Compound	Space group	Case	Method	Result
HfPd	Cmcm	-	AM05	density of states within about 0.4 eV of the Fermi energy 0.722 states/eV per atom
orthorhombic Al1 Ga1 La1 Pd1	No. 38	superlattice, 1/1 stacking	DFT (PBEsol)	density of states within about 0.4 eV of the Fermi energy 0.724 states/eV per atom
orthorhombic Ba2 Cu1 O3	No. 71	phosphorus-for-oxygen substitution (next to 1 Cu), 1 in every 15 substituted	DFT (PBEsol)	density of states within about 0.4 eV of the Fermi energy 0.229 states/eV per atom
Mn4CuO8	C2/m	-	DFT (PBEsol)	density of states within about 0.4 eV of the Fermi energy 0.436 states/eV per atom; DOS spin polarization near EF -87.30 %; largest on-site spin moment 2.399 μB